Simulation summary

Q: What does GFN1-xTB (tight binding) give for Ir11Ni intermetallic (#187)?
A: The unit cell volume is 182.3 Å³ and the number of formula units Z is 1.

Task: estimate the r²SCAN result for Zr3MoCu2 intermetallic (#123).
Answer: unit cell volume 106.9 Å³ and number of atoms in the cell 6